Simulation summary

LaAlO3(10-14) (R-3c) on top of LaGaO3(001) (Pnma) | r²SCAN+rVV10 | work of separation per unit area 3.53 J m-2 | shortest film–substrate distance 1.90 Å | interfacial dipole shift -0.144 eV
RbZn4SbO7 (P63mc) | r²SCAN | electron effective mass 0.22 mₑ
MgNb4O10 (P1) | r²SCAN (remark: without LO-TO splitting) | highest optical phonon frequency at Γ 839 cm-1
MgTiAuPd (F-43m) | GGA-PBEsol | density of states within about 0.2 eV of the Fermi energy 0.826 states/eV per atom | average vF 3.749 10⁵ m/s | GH 44.83 GPa | polycrystalline Young's modulus (Hill) 121.2 GPa | C11 168.2 GPa | C12 120.8 GPa
K2SnO3 (Pnma), at 300 K | r²SCAN | intragrain lattice thermal conductivity along a for a grain size of 100 nm 2.2 W/mK | lattice thermal conductivity κL of an individual 100 nm crystallite along the b axis 1.0 W/mK | grain-interior phonon thermal conductivity parallel to c at 100 nm grain size 0.88 W/mK
TlFeF4 (C2/c) | r²SCAN+U | density-of-states mass of conduction electrons 29 mₑ | 300 K effective density of conduction-band states NC 4e+21 cm⁻³ | energy offset of the next same-spin conduction band 0.11 eV | hole effective mass 2.0 mₑ | density of states effective mass of holes 2.2 mₑ | VB effective density of states at 300 K 8e+19 cm⁻³
Ag2Be2F7 (C2/m) | r²SCAN | density-of-states mass of conduction electrons 14 mₑ | 300 K effective density of conduction-band states NC 1.3e+21 cm⁻³ | energy offset of the next same-spin conduction band 3.49 eV | hole effective mass 8.6 mₑ | density of states effective mass of holes 15 mₑ | VB effective density of states at 300 K 1.5e+21 cm⁻³
ZnSiO3(100) (C2/c) covered by GeO2(101) (P42/mnm) | r²SCAN+rVV10 with HSE06 band edges | VBM of the film relative to the substrate 0.38 eV | CBM of the film relative to the substrate -1.42 eV
ThCuAsO (P4/nmm) | r²SCAN | g(EF) 0.030 per eV per atom
RaPbSe2 (Pmm2) | HSE | calculated min. direct gap 1.63 eV | calculated Eg (with SOC) 0.92 eV | calculated minimum vertical band gap in the presence of SOC 0.92 eV
SrMgSi (101) surface (Pnma), SrSi termination above Sr, from the bulk band edges | r²SCAN | conduction band minimum below the vacuum level 2.22 eV
MgPdSn2 (P21/m) | r²SCAN | ΔEf -0.32 eV per atom